DFT results

- Zr2AgZn (P4/mmm): AM05 unit-cell volume (Z = 1) 73.16 Å³
- RuNiSi4 (R-3m): GGA-PBE unit-cell volume (hexagonal axes, 18 atoms) 258.3 Å³, volume per atom 14.35 Å³
- Ba2GeBi2 (P2_1/c): r²SCAN+rVV10 unit-cell volume 756.0 Å³, number of atoms in the cell 20, volume per atom 37.80 Å³
- Ga3TiS6 (P-31m): r²SCAN+rVV10 unit-cell volume 415.6 Å³, number of atoms in the cell 20